1. rhombohedral platinum cobalt oxide (CoPtO2) (space group R-3m): r²SCAN+U entropy of lattice vibrations at 50 K 4.0 J/(mol K), entropy of lattice vibrations at 100 K 16.0 J/(mol K), entropy of lattice vibrations at 200 K 41.6 J/(mol K), entropy of lattice vibrations at 298 K 65.6 J/(mol K), entropy of lattice vibrations at 600 K 122.0 J/(mol K), entropy of lattice vibrations at 1000 K 169.6 J/(mol K)
2. amorphous Zn62In20Ga13Sn5 oxide: r²SCAN+rVV10 (remark: a learned potential made the glass) S_vib at T = 300 K 2.72 k_B per atom, ZPVE 60.4 meV/atom
3. Bi2NiO6 (space group P42/mnm): r²SCAN+U, harmonic, at constant volume phonon heat capacity at 298 K in the harmonic approximation (r2SCAN+U) 177.3 J/(mol K)
4. rhombohedral NbMo2Te4Se2 (space group R3m): r²SCAN+rVV10 E_above_hull 3 meV/atom, energy of cohesion 4.34 eV/atom, electronic density of states at the Fermi level N(EF) 0.26 per eV per atom, bare linear specific-heat coefficient γb 5.49 mJ/(mol K²), ρ_calc 7.19 g/cm3, heat of formation with spin-orbit effects included -0.535 eV/atom
5. NiCu4Zn4 (space group I4/mmm): r2SCAN E_above_hull 43 meV/atom, energy of cohesion 2.99 eV/atom, electronic density of states at the Fermi level N(EF) 0.34 per eV per atom, bare linear specific-heat coefficient γb 7.20 mJ/(mol K²), ρ_calc 8.66 g/cm3
6. cubic Fe6AlCd (space group Pm-3), (1+1) SL: PBEsol+DMFT Sommerfeld parameter γ 266.40 mJ/(mol K²)
7. tetragonal Sc2MgGa9 (space group P4/mmm): r2SCAN E_above_hull 43 meV/atom, energy of cohesion 3.28 eV/atom, electronic density of states at the Fermi level N(EF) 0.41 per eV per atom, bare linear specific-heat coefficient γb 11.5 mJ/(mol K²), ρ_calc 5.99 g/cm3
8. amorphous nickel-molybdenum-boron (56 at.% Ni, 21 at.% Mo and 23 at.% B): r2SCAN (remark: a learned potential made the glass) density of states N(EF) 0.70 per eV per atom, unrenormalized Sommerfeld coefficient γ 2.0 ×10⁻⁴ k_B/K per atom
9. trigonal Ba3Fe2NbO9 (space group P-3m1): r²SCAN+U E_above_hull 24 meV/atom, electronic density of states at the Fermi level N(EF) 0.10 per eV per atom, bare linear specific-heat coefficient γb 3.6 mJ/(mol K²), ρ_calc 6.44 g/cm3
10. hcp elemental chromium (Cr): PBEsol+DMFT Sommerfeld parameter γ 4.690 mJ/(mol K²); vs experimental value: Cr (Im-3m): Sommerfeld coefficient 1.47 mJ/(mol K²) (low-temperature calorimetry)
11. cubic elemental iron (Fe) (space group Fm-3m): r2SCAN (remark: doubtful: differences from other cells or methods may come from unequal k-meshes, smearings or other settings) entropy at 298.15 K 26.66 J/(mol K); vs experimental value: Fe (α, Im-3m): standard entropy 27.28 J/(mol K) (298 K)
12. orthorhombic Sr2ZnIn3 (space group Pmm2): r2SCAN E_above_hull 36 meV/atom, energy of cohesion 2.54 eV/atom, electronic density of states at the Fermi level N(EF) 0.38 per eV per atom, bare linear specific-heat coefficient γb 5.34 mJ/(mol K²), ρ_calc 5.57 g/cm3
13. tetragonal Pd4PtInGe (space group P4/mmm): r2SCAN E_above_hull 12 meV/atom, energy of cohesion 4.55 eV/atom, electronic density of states at the Fermi level N(EF) 0.28 per eV per atom, bare linear specific-heat coefficient γb 4.69 mJ/(mol K²), ρ_calc 11.87 g/cm3, heat of formation with spin-orbit effects included -0.489 eV/atom
14. D022 NbAl3 (space group I4/mmm): r²SCAN, quasi-harmonic to first order, at constant pressure, with the electrons' part, if any constant-pressure heat capacity Cp at 300 K computed with the r2SCAN functional 88.0 J/(mol K)
15. tetragonal CaMnNiAs2 (space group I-4m2): r2SCAN E_above_hull 100 meV/atom, energy of cohesion 3.86 eV/atom, electronic density of states at the Fermi level N(EF) 0.53 per eV per atom, bare linear specific-heat coefficient γb 6.20 mJ/(mol K²), ρ_calc 5.58 g/cm3
16. Ta2NbTe2Se4 (space group P3m1): r²SCAN+rVV10 E_above_hull 37 meV/atom, energy of cohesion 5.13 eV/atom, electronic density of states at the Fermi level N(EF) 0.44 per eV per atom, bare linear specific-heat coefficient γb 9.36 mJ/(mol K²), ρ_calc 7.65 g/cm3, heat of formation with spin-orbit effects included -0.768 eV/atom
17. cubic Lu3ZrO (space group Pm-3m): r2SCAN lowest optical phonon frequency at Γ (imaginary shown as negative) 98.49 cm-1, average linear thermal expansion coefficient at 300 K 11.54 ppm/°C, overall Grueneisen parameter (T = 300 K) 1.513, heat capacity at constant pressure (300 K) 124.20 J/(mol K), entropy at 298.15 K 198.30 J/(mol K)
18. rhombohedral BiInS2 (space group R3m): r²SCAN+rVV10 molar heat capacity at constant volume at 50 K 46.8 J/(mol K), molar heat capacity at constant volume at 100 K 75.2 J/(mol K), molar heat capacity at constant volume at 200 K 92.0 J/(mol K), molar heat capacity at constant volume at 298 K 96.0 J/(mol K), molar heat capacity at constant volume at 600 K 98.8 J/(mol K), molar heat capacity at constant volume at 1000 K 99.6 J/(mol K)
19. cubic Mg2LuAg (space group F-43m): PBEsol lowest optical phonon frequency at Γ (imaginary shown as negative) 97.29 cm-1, average linear thermal expansion coefficient at 300 K 19.17 ppm/°C, overall Grueneisen parameter (T = 300 K) 1.771, heat capacity at constant pressure (300 K) 99.16 J/(mol K), entropy at 298.15 K 156.20 J/(mol K)
20. rhombohedral PdVS2 (space group R-3m): r2SCAN E_above_hull 137 meV/atom, energy of cohesion 4.46 eV/atom, electronic density of states at the Fermi level N(EF) 0.39 per eV per atom, bare linear specific-heat coefficient γb 3.64 mJ/(mol K²), ρ_calc 5.59 g/cm3
21. Cu5Te6 (space group C2/m): r2SCAN E_above_hull 105 meV/atom, energy of cohesion 2.99 eV/atom, electronic density of states at the Fermi level N(EF) 0.53 per eV per atom, bare linear specific-heat coefficient γb 13.8 mJ/(mol K²), ρ_calc 7.34 g/cm3, heat of formation with spin-orbit effects included 0.019 eV/atom
22. rankinite (tricalcium disilicate) (Ca3Si2O7): r2SCAN entropy of lattice vibrations at 50 K 10 J/(mol K), entropy of lattice vibrations at 100 K 47 J/(mol K), entropy of lattice vibrations at 200 K 134 J/(mol K), entropy of lattice vibrations at 298 K 210 J/(mol K), entropy of lattice vibrations at 600 K 379 J/(mol K), entropy of lattice vibrations at 1000 K 522 J/(mol K); vs experimental value: standard entropy 50.4 cal/(mol K) (rankinite, 298 K)
23. tetragonal Y5Ge2B8 (space group P4/mbm): r2SCAN E_above_hull 0.0 meV/atom, energy of cohesion 5.97 eV/atom, electronic density of states at the Fermi level N(EF) 0.28 per eV per atom, bare linear specific-heat coefficient γb 10.1 mJ/(mol K²), ρ_calc 5.23 g/cm3
24. orthorhombic Fe3Ni2Pd2 (space group Cmmm): r2SCAN E_above_hull 97 meV/atom, energy of cohesion 4.53 eV/atom, electronic density of states at the Fermi level N(EF) 0.61 per eV per atom, bare linear specific-heat coefficient γb 10.08 mJ/(mol K²), ρ_calc 9.25 g/cm3
25. tetragonal Sc7Sn3N2 (space group I4/mmm): r2SCAN E_above_hull 15 meV/atom, energy of cohesion 5.18 eV/atom, electronic density of states at the Fermi level N(EF) 0.52 per eV per atom, bare linear specific-heat coefficient γb 14.8 mJ/(mol K²), ρ_calc 5.02 g/cm3, heat of formation with spin-orbit effects included -1.214 eV/atom
26. RbLi6(BO3)2F (space group Pnma): r2SCAN entropy of lattice vibrations at 50 K 21 J/(mol K), entropy of lattice vibrations at 100 K 67 J/(mol K), entropy of lattice vibrations at 200 K 171 J/(mol K), entropy of lattice vibrations at 298 K 266 J/(mol K), entropy of lattice vibrations at 600 K 483 J/(mol K), entropy of lattice vibrations at 1000 K 669 J/(mol K)
27. orthorhombic TiTaMoCo (space group Imm2): PBEsol+DMFT Sommerfeld parameter γ 15.376 mJ/(mol K²)
28. tetragonal BaCa2SbP (space group P4mm): r²SCAN+rVV10 molar heat capacity at constant volume at 50 K 51.5 J/(mol K), molar heat capacity at constant volume at 100 K 86.5 J/(mol K), molar heat capacity at constant volume at 200 K 111.0 J/(mol K), molar heat capacity at constant volume at 298 K 118.0 J/(mol K), molar heat capacity at constant volume at 600 K 123.0 J/(mol K), molar heat capacity at constant volume at 1000 K 124.0 J/(mol K)
29. hexagonal CaAgSn (space group P-6m2): r2SCAN E_above_hull 0.0 meV/atom, energy of cohesion 3.30 eV/atom, electronic density of states at the Fermi level N(EF) 0.23 per eV per atom, bare linear specific-heat coefficient γb 1.59 mJ/(mol K²), ρ_calc 6.01 g/cm3, heat of formation with spin-orbit effects included -0.565 eV/atom
30. monoclinic Ca3Ag2Sn4 (space group C2/m): r2SCAN E_above_hull 33 meV/atom, energy of cohesion 3.31 eV/atom, electronic density of states at the Fermi level N(EF) 0.37 per eV per atom, bare linear specific-heat coefficient γb 7.83 mJ/(mol K²), ρ_calc 5.65 g/cm3, heat of formation with spin-orbit effects included -0.528 eV/atom
31. orthorhombic K4EuP2S8 (space group Ibam): r²SCAN+rVV10 entropy of lattice vibrations at 50 K 72 J/(mol K), entropy of lattice vibrations at 100 K 194 J/(mol K), entropy of lattice vibrations at 200 K 378 J/(mol K), entropy of lattice vibrations at 298 K 506 J/(mol K), entropy of lattice vibrations at 600 K 750 J/(mol K), entropy of lattice vibrations at 1000 K 938 J/(mol K)
32. monoclinic Sr2ZnSbN (space group P21/m): r²SCAN+rVV10 entropy of lattice vibrations at 50 K 22.0 J/(mol K), entropy of lattice vibrations at 100 K 65.5 J/(mol K), entropy of lattice vibrations at 200 K 132.0 J/(mol K), entropy of lattice vibrations at 298 K 176.5 J/(mol K), entropy of lattice vibrations at 600 K 260.0 J/(mol K), entropy of lattice vibrations at 1000 K 322.5 J/(mol K)